Calculated properties

hexagonal Pt3Fe (space group P63/mmc), neutral Pt monovacancy, 24-site supercell by PBEsol (remark: doubtful) -> total spin moment per cell 24.56 μB
cubic Ni7Mn (space group Fm-3m), Ti dopant on a Mn site, substituted fraction x = 1/4 by PBEsol (remark: doubtful) -> total spin moment per cell 24.95 μB
cadmium silicon phosphide chalcopyrite, Ti dopant on a Cd site, substituted fraction x = 1/10 by PBEsol -> total spin moment per cell 2 μB, max. atomic spin moment ms 1.133 μB
Li2CoGeS4 (space group Pc), P substituting for S (site 1 of 4), 1 in 16 by r2SCAN -> total spin moment per cell 13 μB, max. atomic spin moment ms 2.421 μB